Simulation summary

crystal; space group; method; surface energy [J/m²]
MgC₂ (001) surface; P4₂/mnm; r2SCAN+rVV10; 0.53